Simulation summary

[DFT-r2SCAN] Ti2CrCo in P4/mmm, #123: average volume per atom = 13.8 Å³ per atom
[DFT-HSE06] FeAl3Si2 in Pbcn, #60: theoretical VBM–CBM gap = 0.00 eV
[DFT-r2SCAN] Ti2CuZn in P4/mmm, #123: average net Bader charge per Ti atom = 1.17 e, average net Bader charge per Cu atom = -1.28 e, average net Bader charge per Zn atom = -1.07 e
[DFT-HSE06] FeS6F2 in P-1, #2: high-frequency dielectric constant = 4.31, refractive index (RI) = 2.07, birefringence = 0.413, R (below Eg) = 0.122, electronic polarisability = 20.8 Å³ per formula unit